{"formula": "NbCsOS2", "sg": "P4mm", "xc": "DFT (PBE)", "density [g/cm^3]": 3.84, "ΔE vs. competing phases [meV/atom]": 85, "cohesive energy [eV/atom]": 4.88, "DOS at the Fermi level [per eV per atom]": 0.15}